{"formula": "Ga2HgSe2", "sg": "R-3m, No. 166", "case": "p-type carriers", "xc": "r²SCAN+SOC", "Seebeck coefficient (1e+18 cm⁻³ doping, 300 K) [μV/K]": 471, "Seebeck coefficient (1e+19 cm⁻³ doping, 300 K) [μV/K]": 276, "Seebeck coefficient (1e+20 cm⁻³ doping, 300 K) [μV/K]": 106, "Seebeck coefficient (1e+21 cm⁻³ doping, 300 K) [μV/K]": 26}
{"formula": "1T-silicon ditelluride", "case": "-1.2% biaxial strain in the (0001) plane", "xc": "r²SCAN+rVV10", "lowest ω_opt(Γ) (< 0 if imaginary) [cm^-1]": 85.19}
{"formula": "NbMo5", "sg": "P-3m1", "xc": "MS2", "calculated E_gap [eV]": 0.0}
{"formula": "La4N2Se3", "sg": "C2/c, No. 15", "case": "interstitial nitrogen, in the growth that favours it most", "xc": "r²SCAN+rVV10 with HSE06 band edges", "remark": "further charges may be stable", "defect formation energy with E_F halfway between the VBM and CBM [eV]": 2.45}
{"formula": "C2RhY", "sg": "Amm2, No. 38", "xc": "DFT (PBEsol)", "remark": "without LO-TO splitting", "maximum zone-center phonon frequency (no LO-TO splitting) [cm^-1]": 1404}
{"formula": "Cr2EuO14P4", "sg": "P-1, No. 2", "xc": "r²SCAN+U", "formation enthalpy [eV atom⁻¹]": -2.6}
{"formula": "Mn2O7Si2", "sg": "C2/m, No. 12", "xc": "r²SCAN+U", "number of electrons in occupied 3d states per Mn atom": 4.9, "Mn 3d-band center vs. VBM (occupied states) [eV]": -2.95, "number of electrons in occupied 3p states per Si atom": 0.9, "Si 3p-band center vs. VBM (occupied states) [eV]": -4.54, "number of electrons in occupied 2p states per O atom": 5.1, "O 2p-band center vs. VBM (occupied states) [eV]": -2.88}
{"formula": "F6MgMnRb2", "sg": "P4/mmm, No. 123", "case": "zinc dopant on a magnesium site, 1 in 4", "xc": "PBEsol+DMFT", "remark": "not the ground state", "maximum dynamically screened moment of a d shell in the paramagnetic state [Bohr magnetons]": 4.913, "max. instantaneous d moment [Bohr magnetons]": 4.922}
{"formula": "amorphous Zr90Ti10 oxide", "xc": "r²SCAN+rVV10", "remark": "a learned potential made the glass", "Born effective charge averaged over O atoms [e]": -2.60, "Born effective charge averaged over Ti atoms [e]": 4.80, "Born effective charge averaged over Zr atoms [e]": 5.24}
{"formula": "L10 FeNi", "sg": "P4/mmm, No. 123", "case": "(110)-oriented surface, 3.5 Å film", "xc": "DFT (PBEsol)", "density of states within about 0.2 eV of the Fermi energy [states/eV per atom]": 1.044, "degree of spin polarisation around E_F [%]": -65.14, "largest on-site spin moment [Bohr magnetons]": 2.839}
{"formula": "Ag4Rb2S3", "sg": "C2/m, No. 12", "case": "hydrogen in an interstitial position", "xc": "r²SCAN with HSE06 band edges", "ε(1+/1-) − E_v [eV]": 0.78, "E_c − ε(1+/1-) [eV]": 0.15}
{"formula": "H6NiPb", "sg": "R-3m, No. 166", "case": "-1.2% biaxial strain in the (10-10) plane", "xc": "PBEsol+DMFT", "maximum dynamically screened moment of a d shell in the paramagnetic state [Bohr magnetons]": 0.000, "max. instantaneous d moment [Bohr magnetons]": 1.001}